At the r²SCAN+U level, BiNiO3 in P-1 shows a conventional cell volume of 236.6 Å³ and a number of atoms in the cell of 20.
At the r2SCAN level, Au2AgGe in Fm-3m shows a cell volume V (16 atoms) of 284.2 Å³.
According to LDA, boron nitride (BN) in P6̄m2, #187 has a unit cell volume (4 atoms) of 34.00 Å³ and a volume per atom of 8.500 Å³.
According to PBEsol, Ta5VIrSb in Pmm2 has a unit cell volume of 135.1 Å³ and a number of formula units Z of 1.
According to PBEsol, LiBaSF in P4/nmm, #129 has a cell volume of 154.0 Å³ and a number of atoms in the cell of 8.
According to PBEsol, Rh2AlZn in P4/mmm has a volume of the unit cell (4 atoms) of 52.45 Å³.
At the PBEsol level, rhombohedral germanium(II) telluride shows a conventional cell volume (hexagonal axes) of 155.8 Å³ and a number of atoms in the cell of 6.
At the PBEsol+U level, Sr₂FeTaO₆ in Fm3̄m, #225 (remark: not the ground state) shows a volume of the unit cell (Z = 4) of 496.0 Å³ and a volume per atom of 12.40 Å³.
According to r2SCAN, SrCa3N6 in Cm has a volume of the unit cell of 628.8 Å³, a number of formula units Z of 4 and a volume per atom of 15.72 Å³.
According to r²SCAN+U, Cu₃Nb₂O₈ in P1̄, #2 has a cell volume V of 149.8 Å³, a number of atoms in the cell of 13 and a volume per atom of 11.52 Å³.
According to vdW-DF2, chalcopyrite LiInTe2 in I-42d has a volume of the conventional unit cell (Z = 4) of 579.4 Å³.
According to r2SCAN, MgZnSe2 in P-4m2 has a cell volume V of 97.69 Å³ and a number of formula units Z of 1.